Computed values

Within r2SCAN, α-strontium metasilicate [C2/c, #15] is found to have a κL along the highest-κ direction at room temperature (r2SCAN, BTE) of 3.72 W/m-K. LaAcIn2Se4 [P2/m, #10] was studied in r²SCAN+rVV10 shifted to the HSE06 gap, where its static index of refraction (electronic only) equals 2.77, its ε∞ equals 7.65, its n(589 nm) equals 3.12, its optical anisotropy Δn in the long-wavelength limit equals 0.045, its birefringence Δn at 589 nm equals 0.128 and its photon energy hν at the 1 per micron onset of direct absorption equals 2.32 eV. Within r2SCAN, Rb3ZnH5 [I4/mcm, #140] is found to have an average Bader volume of Rb of 29.1 Å^3, an average Bader volume of Zn of 17.4 Å^3 and an average Bader volume of H of 14.7 Å^3. Within r²SCAN+U, ZnMnP2O7 [P2_1/c, #14] is found to have a K/μ of 2.38, a compressional wave velocity of 7.02 km s⁻¹, a transverse acoustic velocity of 3.65 km s⁻¹, a Debye velocity of 4.08 km s⁻¹, a Debye temperature (ΘD) of 540 K and a κph,min of 1.6 W/m-K.